Computed values

Calculations on PtS in #84 with r²SCAN yield a band edge's slope at 300 K (valence edge at a fixed lattice) of 0.05 meV/K, a band edge's zero point shift (valence edge at a fixed lattice) of 9 meV and a band edge's shift at 300 K (valence edge at a fixed lattice) of 20 meV.
Calculations on CuPt-ordered InAs0.5P0.5 with r²SCAN yield a band edge's slope at 300 K (conduction edge at a fixed lattice) of -0.09 meV/K, a band edge's zero point shift (conduction edge at a fixed lattice) of -12 meV and a band edge's shift at 300 K (conduction edge at a fixed lattice) of -33 meV.
With r²SCAN, we obtain for orthorhombic Cu8GeS6 a band edge's slope at 300 K (conduction edge at a fixed lattice) of -0.17 meV/K, a band edge's zero point shift (conduction edge at a fixed lattice) of -48 meV and a band edge's shift at 300 K (conduction edge at a fixed lattice) of -76 meV.
Calculations on tetragonal VPrO4 in #141 with r²SCAN yield a band edge's slope at 300 K (conduction edge at a fixed lattice) of -0.14 meV/K, a band edge's zero point shift (conduction edge at a fixed lattice) of -171 meV and a band edge's shift at 300 K (conduction edge at a fixed lattice) of -191 meV.